According to DFT (PBEsol), CaOsRuO6 (space group P312, no. 149) (remark: doubtful) has a magnetic moment of 0.00 μB/formula unit. According to HSE06 hybrid DFT, Cd4ZnO5 (space group I4/m) has a magnetic moment per formula unit of 0.00 μB. At the vdW-DF2 level, Sr2IrCo (space group R3m, no. 160) (remark: other calculations of this phase find no net moment) shows a total magnetic moment of 1.52 μB/formula unit. At the DFT (PBEsol) level, Ba2MnCoO6 (space group P-3m1) (remark: another spin order may be lower) shows a M_tot per f.u. of 2.0 Bohr magnetons. At the r2SCAN meta-GGA level, C14 HfFe2 (space group P63/mmc) shows a total magnetic moment of 3.67 μB per formula unit. According to r2SCAN+rVV10, Sm3(BO3)S3 (space group P-1, no. 2) (remark: 4f moments left out) has a total magnetic moment per formula unit of 0.00 μB. At the r2SCAN meta-GGA level, KBaAgVSe4 (space group I-4, no. 82) (remark: another spin order may be lower) shows a net magnetic moment of 1.00 μB per formula unit. At the HSE06 hybrid DFT level, Ra2TiO4 (space group Pnma, no. 62) shows a magnetic moment of 0.00 μB/formula unit. At the HISS level, CdCoOS (space group P4/nmm) (remark: another spin order may be lower) shows a total magnetic moment per formula unit of 2.86 μB. According to HISS, Mg2ZnCo2O5 (space group Imm2, no. 44) (remark: another spin order may be lower) has a total spin moment of 6.0 μB/formula unit. At the PBE+U level, Rb2CuVO4 (space group Cmc21) shows a total magnetic moment of 0.00 μB per formula unit. According to r2SCAN meta-GGA, LuYAl2O6 (space group P21/m) has a total spin moment per formula unit of 0.00 μB. According to HSE06 hybrid DFT, CdCrO2 (space group P21/m, no. 11) (remark: another spin order may be lower) has a magnetic moment of 3.99 μB per formula unit. At the WC level, Sr2ZrMnO6 (space group P4/mmm, no. 123) (remark: not the ground state) shows a total magnetic moment of 3.00 μB per formula unit. At the r2SCAN meta-GGA level, CsFeVSe4 (space group I-4, no. 82) shows a magnetic moment per formula unit of 0.00 μB. According to r2SCAN+rVV10, Li2Mn(OH)6 (space group P31c, no. 159) (remark: the magnetic order is undecided) has a total magnetic moment of 3.0 μB per formula unit. According to DFT (PBEsol), MgHfFe4 (space group F-43m) has a net moment of 5.44 μB/formula unit. According to DFT (PBEsol), VMnP (space group P4/nmm, no. 129) (remark: other calculations of this phase find no net moment) has a magnetic moment of 1.02 μB per formula unit. According to r2SCAN meta-GGA, ScHf5 (space group P-62m) has a total magnetic moment of 0.00 μB per formula unit. At the PBE0 level, YbP (space group Fm-3m) shows a total spin moment of 0.7 μB/formula unit. At the r2SCAN meta-GGA level, Y2Ge2NH (space group R3m) shows a total spin moment per formula unit of 0.00 μB. According to HSE06+D3, LiCl (space group Fm-3m, no. 225) has a magnetic moment per formula unit of 0.00 μB. At the r2SCAN+U level, Ag2CuO4 (space group Pc, no. 7) shows a magnetic moment per formula unit of 0.00 μB. According to r2SCAN+rVV10, Sr3CoFe2O6 (space group P4/mmm, no. 123) (remark: another spin order may be lower) has a M_tot per f.u. of 9.60 Bohr magnetons. According to r2SCAN meta-GGA, HfSi2N4 (space group P21/c, no. 14) has a net moment of 0.00 μB/formula unit. According to r2SCAN meta-GGA, La3CoCu2 (space group Pnma, no. 62) has a magnetic moment of 0.00 μB/formula unit. According to r2SCAN+U, NdMnReO6 (space group P312, no. 149) (remark: 4f moments left out) has a total spin moment of 5.00 μB per formula unit. At the r2SCAN meta-GGA level, Cs3FeCl2F4 (space group P4/mmm, no. 123) shows a magnetic moment of 0.00 μB per formula unit. At the r2SCAN meta-GGA level, EuBi(PO4)2 (space group I-4m2, no. 119) shows a net moment of 6.0 μB/formula unit. According to r2SCAN meta-GGA, Zr2W3B3 (space group P21/m, no. 11) has a magnetic moment of 0.00 μB/formula unit. According to HSE06 hybrid DFT, ScIn3S6 (space group R3, no. 146) has a total spin moment per formula unit of 0.00 μB. According to r2SCAN+D4, H3Cl3O2 (space group Cm, no. 8) has a net magnetic moment of 0.00 μB per formula unit.